DFT results

| compound | space group | experiment | theory | result |
|---|---|---|---|---|
| Ca<sub>2</sub>AuSi | No. 11 | - | r2SCAN | energy above hull 62 meV/atom; cohesive energy 3.73 eV/atom; states at Fermi level 0.49 per eV per atom; unenhanced Sommerfeld coefficient 4.60 mJ/(mol K²); density 5.07 g/cm³; formation energy with spin-orbit coupling -0.684 eV/atom |
| VIrSi | No. 187 | - | r2SCAN | energy above hull 136 meV/atom; cohesive energy 6.15 eV/atom; states at Fermi level 0.64 per eV per atom; unenhanced Sommerfeld coefficient 4.50 mJ/(mol K²); density 11.02 g/cm³; formation energy with spin-orbit coupling -0.659 eV/atom |
| Ba<sub>6</sub>PdPtIn | No. 149 | - | r2SCAN | energy above hull 63 meV/atom; cohesive energy 3.19 eV/atom; states at Fermi level 0.61 per eV per atom; unenhanced Sommerfeld coefficient 12.87 mJ/(mol K²); density 4.70 g/cm³; formation energy with spin-orbit coupling -0.464 eV/atom |
| Hf<sub>3</sub>Zr<sub>3</sub>NbN<sub>8</sub> | No. 166 | - | r2SCAN | energy above hull 51 meV/atom; cohesive energy 7.18 eV/atom; states at Fermi level 0.26 per eV per atom; unenhanced Sommerfeld coefficient 9.3 mJ/(mol K²); density 9.17 g/cm³; formation energy with spin-orbit coupling -1.781 eV/atom |
| Sr2In3Ge | Pmm2 | - | r2SCAN | energy above hull 73 meV/atom; cohesive energy 2.98 eV/atom; states at Fermi level 0.36 per eV per atom; unenhanced Sommerfeld coefficient 5.04 mJ/(mol K²); density 5.35 g/cm³ |
| RbMnH<sub>4</sub> | No. 12 | - | r2SCAN | energy above hull 79 meV/atom; cohesive energy 2.31 eV/atom; states at Fermi level 0.03 per eV per atom; unenhanced Sommerfeld coefficient 0.48 mJ/(mol K²); density 2.86 g/cm³ |
| Zr<sub>2</sub>TaAl | No. 123 | - | r2SCAN | energy above hull 125 meV/atom; cohesive energy 5.91 eV/atom; states at Fermi level 1.01 per eV per atom; unenhanced Sommerfeld coefficient 9.56 mJ/(mol K²); density 8.12 g/cm³; formation energy with spin-orbit coupling -0.180 eV/atom |
| La<sub>8</sub>PTe<sub>4</sub>S<sub>3</sub> | No. 166 | - | r²SCAN+rVV10 | energy above hull 0.0 meV/atom; cohesive energy 5.64 eV/atom; states at Fermi level 0.35 per eV per atom; unenhanced Sommerfeld coefficient 13.0 mJ/(mol K²); density 6.13 g/cm³; formation energy with spin-orbit coupling -2.095 eV/atom |
| La<sub>2</sub>Rh<sub>3</sub>PdGa<sub>4</sub> | No. 115 | - | r2SCAN | energy above hull 29 meV/atom; cohesive energy 4.83 eV/atom; states at Fermi level 0.55 per eV per atom; unenhanced Sommerfeld coefficient 12.9 mJ/(mol K²); density 8.52 g/cm³ |
| La<sub>4</sub>Co<sub>2</sub>Rh | No. 122 | - | r2SCAN | energy above hull 166 meV/atom; cohesive energy 4.51 eV/atom; states at Fermi level 0.82 per eV per atom; unenhanced Sommerfeld coefficient 13.51 mJ/(mol K²); density 7.52 g/cm³ |
| Pt6Cu5P | C2/m | - | r2SCAN | energy above hull 43 meV/atom; cohesive energy 4.96 eV/atom; states at Fermi level 0.36 per eV per atom; unenhanced Sommerfeld coefficient 10.3 mJ/(mol K²); density 15.66 g/cm³; formation energy with spin-orbit coupling -0.198 eV/atom |
| BaMgIn<sub>6</sub> | No. 123 | - | r2SCAN | energy above hull 30 meV/atom; cohesive energy 2.60 eV/atom; states at Fermi level 0.30 per eV per atom; unenhanced Sommerfeld coefficient 5.60 mJ/(mol K²); density 6.09 g/cm³ |
| Ra<sub>4</sub>LuMn<sub>3</sub>O<sub>12</sub> | No. 166 | - | r²SCAN+U | energy above hull 1 meV/atom; states at Fermi level 0.50 per eV per atom; unenhanced Sommerfeld coefficient 23.6 mJ/(mol K²); density 8.37 g/cm³; formation energy with spin-orbit coupling -2.651 eV/atom |
| MnTi5S10 | P-3m1 | - | r²SCAN+rVV10 | energy above hull 59 meV/atom; cohesive energy 5.15 eV/atom; states at Fermi level 0.22 per eV per atom; unenhanced Sommerfeld coefficient 8.5 mJ/(mol K²); density 3.45 g/cm³ |
| Pd<sub>2</sub>BiSb | No. 57 | - | r2SCAN | energy above hull 0.0 meV/atom; cohesive energy 3.63 eV/atom; states at Fermi level 0.43 per eV per atom; unenhanced Sommerfeld coefficient 4.04 mJ/(mol K²); density 10.43 g/cm³; formation energy with spin-orbit coupling -0.341 eV/atom |
| La<sub>3</sub>Ag<sub>3</sub>Ga<sub>2</sub> | No. 63 | - | r2SCAN | energy above hull 58 meV/atom; cohesive energy 3.70 eV/atom; states at Fermi level 0.99 per eV per atom; unenhanced Sommerfeld coefficient 18.64 mJ/(mol K²); density 7.24 g/cm³ |
| SrGaGe2 | P-3m1 | - | r2SCAN | energy above hull 30 meV/atom; cohesive energy 3.56 eV/atom; states at Fermi level 0.13 per eV per atom; unenhanced Sommerfeld coefficient 1.20 mJ/(mol K²); density 5.23 g/cm³ |
| MnPdCuGa | F-43m | - | r2SCAN | energy above hull 50 meV/atom; cohesive energy 3.86 eV/atom; states at Fermi level 0.36 per eV per atom; unenhanced Sommerfeld coefficient 3.40 mJ/(mol K²); density 8.80 g/cm³ |
| Mg<sub>4</sub>Pt<sub>2</sub>GeSi | No. 187 | - | r2SCAN | energy above hull 42 meV/atom; cohesive energy 3.97 eV/atom; states at Fermi level 0.20 per eV per atom; unenhanced Sommerfeld coefficient 3.68 mJ/(mol K²); density 7.09 g/cm³; formation energy with spin-orbit coupling -0.623 eV/atom |
| CeCr<sub>4</sub>Se<sub>8</sub> | No. 166 | - | r2SCAN | energy above hull 44 meV/atom; cohesive energy 3.97 eV/atom; states at Fermi level 0.42 per eV per atom; unenhanced Sommerfeld coefficient 12.9 mJ/(mol K²); density 5.31 g/cm³ |
| Ba<sub>2</sub>Sr<sub>4</sub>Bi<sub>3</sub>F<sub>2</sub> | No. 139 | - | r²SCAN+rVV10 | energy above hull 62 meV/atom; cohesive energy 3.89 eV/atom; states at Fermi level 0.46 per eV per atom; unenhanced Sommerfeld coefficient 11.9 mJ/(mol K²); density 5.91 g/cm³; formation energy with spin-orbit coupling -1.903 eV/atom |
| LiEuTbS<sub>3</sub> | No. 12 | - | r2SCAN | energy above hull 1 meV/atom; states at Fermi level 0.26 per eV per atom; unenhanced Sommerfeld coefficient 3.66 mJ/(mol K²); density 5.22 g/cm³; net moment without the 4f moments of Tb 0.00 μB per formula unit |
| Ti<sub>3</sub>MnPd<sub>2</sub>Al<sub>3</sub> | No. 189 | - | r2SCAN | energy above hull 64 meV/atom; cohesive energy 4.56 eV/atom; states at Fermi level 0.64 per eV per atom; unenhanced Sommerfeld coefficient 13.50 mJ/(mol K²); density 6.06 g/cm³ |
| FrAmS<sub>2</sub> | No. 166 | - | r²SCAN+rVV10 | energy above hull 0.0 meV/atom; states at Fermi level 0.58 per eV per atom; unenhanced Sommerfeld coefficient 5.48 mJ/(mol K²); density 7.13 g/cm³; formation energy with spin-orbit coupling -1.874 eV/atom |
| MnPtCuZn | No. 216 | - | r2SCAN | energy above hull 74 meV/atom; cohesive energy 3.94 eV/atom; states at Fermi level 0.28 per eV per atom; unenhanced Sommerfeld coefficient 2.60 mJ/(mol K²); density 11.52 g/cm³; formation energy with spin-orbit coupling -0.356 eV/atom |
| Mg<sub>6</sub>IrAg<sub>5</sub> | No. 71 | - | r2SCAN | energy above hull 5 meV/atom; cohesive energy 2.88 eV/atom; states at Fermi level 0.31 per eV per atom; unenhanced Sommerfeld coefficient 8.8 mJ/(mol K²); density 6.98 g/cm³; formation energy with spin-orbit coupling -0.234 eV/atom |
| Ca<sub>2</sub>Pd<sub>4</sub>SnGe<sub>3</sub> | No. 115 | - | r2SCAN | energy above hull 30 meV/atom; cohesive energy 4.24 eV/atom; states at Fermi level 0.42 per eV per atom; unenhanced Sommerfeld coefficient 9.8 mJ/(mol K²); density 7.15 g/cm³; formation energy with spin-orbit coupling -0.692 eV/atom |
| Pt3Bi2Sb | Cmcm | - | r2SCAN | energy above hull 0.0 meV/atom; cohesive energy 4.36 eV/atom; states at Fermi level 0.45 per eV per atom; unenhanced Sommerfeld coefficient 6.30 mJ/(mol K²); density 13.98 g/cm³; formation energy with spin-orbit coupling -0.235 eV/atom |
| Mn<sub>2</sub>Te<sub>2</sub>S | No. 166 | - | r²SCAN+rVV10 | energy above hull 94 meV/atom; cohesive energy 3.60 eV/atom; states at Fermi level 0.32 per eV per atom; unenhanced Sommerfeld coefficient 3.75 mJ/(mol K²); density 5.69 g/cm³; formation energy with spin-orbit coupling -0.592 eV/atom |
| MnAlGe | No. 38 | MnAlGe (tetragonal, P4/nmm): density = 5.65 g/cm³ | r2SCAN | energy above hull 132 meV/atom; cohesive energy 3.65 eV/atom; states at Fermi level 0.26 per eV per atom; unenhanced Sommerfeld coefficient 1.83 mJ/(mol K²); density 5.31 g/cm³ |
| Hf<sub>3</sub>TiC<sub>2</sub>Sb<sub>2</sub> | No. 156 | - | r2SCAN | energy above hull 36 meV/atom; cohesive energy 6.32 eV/atom; states at Fermi level 0.49 per eV per atom; unenhanced Sommerfeld coefficient 9.28 mJ/(mol K²); density 10.55 g/cm³; formation energy with spin-orbit coupling -0.805 eV/atom |
| CoSn2 | Fm-3m | - | r2SCAN | energy above hull 58 meV/atom; cohesive energy 3.69 eV/atom; states at Fermi level 0.56 per eV per atom; unenhanced Sommerfeld coefficient 3.99 mJ/(mol K²); density 8.50 g/cm³; formation energy with spin-orbit coupling 0.059 eV/atom |